First-principles data

## Y(0001) bonded to CaF2(110) (fluorite structure)
r2SCAN+rVV10 with HSE06 band edges results
electron barrier: 2.30 eV